According to HISS+SOC, Ba2Al3Si in P-6m2 has a theoretical electronic band gap of 0.0 eV.